Computed values

formula  space group  theory  result
Pd  Fm-3m  SevenNet-0 (machine-learned potential)  unit-cell volume (4 atoms) 61.88 Å³; volume per atom 15.47 Å³
CuPtNiGa  P4/nmm  HISS  unit cell volume (Z = 2) 101.6 Å³; volume per atom 12.71 Å³
intermetallic Gd$_2$RhPd$_3$Sn$_2$  P$\bar{4}$m2  DFT-PBE  volume of the conventional unit cell (8 atoms) 157.8 Å³; volume per atom 19.72 Å³
TaNbP2  Imm2  DFT (r2SCAN)  unit cell volume (8 atoms) 126.7 Å³
intermetallic Mo$_7$Ir$_3$  P3m1  DFT-PBE  conventional cell volume 154.6 Å³; number of formula units Z 1; volume per atom 15.46 Å³
Pd3Cd3P2  Pm  DFT-PBEsol  cell volume (8 atoms) 139.0 Å³
Sn$_2$SiGeO$_8$  Immm  rigid-ion Morse (force field)  volume of the unit cell 248.7 Å³; number of formula units Z 2; volume per atom 10.36 Å³
MgBC  P$\bar{6}$m2  DFT (r2SCAN)  cell volume (Z = 1) 25.98 Å³
Nb5RuPt4  P4/mmm  DFT (r2SCAN)  cell volume (10 atoms) 160.9 Å³
SnBiSbO$_6$  P$\bar{3}$1c  DFT (r2SCAN)  conventional cell volume (18 atoms) 246.8 Å³
Hf4ZrN4  I4/m  r²SCAN+rVV10  unit cell volume (18 atoms) 232.0 Å³
magnesium beryllium phosphide MgBe$_2$P$_2$  P$\bar{3}$m1  revPBE  unit cell volume (5 atoms) 73.21 Å³; volume per atom 14.64 Å³
intermetallic TiZnGa  P6$_3$/mmc  MACE-MPA-0 (machine-learned potential)  cell volume V (6 atoms) 90.56 Å³
intermetallic TaCo$_3$  P6$_3$/mmc  DFT (r2SCAN)  unit cell volume 284.2 Å³; number of atoms in the cell 24
iron nickel telluride Fe$_9$Ni$_8$Te$_4$  P4/m  DFT (r2SCAN)  volume of the unit cell 317.3 Å³; number of formula units Z 1
iridium silicide Ir$_2$Si  Fm$\bar{3}$m  PET-OMat-S (machine-learned potential)  unit-cell volume (12 atoms) 180.8 Å³
lanthanum iridium oxide La$_3$Ir$_2$O  C2/c  DFT (r2SCAN)  unit cell volume (24 atoms) 571.0 Å³; volume per atom 23.79 Å³
Ba2SrIn  P4mm  PET-OMAD-S (machine-learned potential)  unit cell volume (Z = 1) 182.5 Å³
intermetallic Nb$_2$TiMo$_2$  I4/mmm  DFT-PBEsol  unit-cell volume (10 atoms) 162.7 Å³; volume per atom 16.27 Å³
NaMgScTeSe2  R3m  HSEsol  unit cell volume (hexagonal axes, 18 atoms) 457.7 Å³
HfSiO$_4$  I$\bar{4}$m2  DFT-PBE  unit cell volume (Z = 2) 138.0 Å³; volume per atom 11.50 Å³
Ta$_2$Sc$_2$SrBa$_3$O$_{12}$  P2$_1$/m  DFT (r2SCAN)  unit-cell volume 551.2 Å³; number of formula units Z 2
zinc tantalum oxide ZnTa$_2$O$_6$  C2/m  PET-OMat-S (machine-learned potential)  volume of the conventional unit cell (18 atoms) 228.6 Å³
TaAlN  P4/nmm  DFT-PBE  unit cell volume 80.10 Å³; number of atoms in the cell 6; volume per atom 13.35 Å³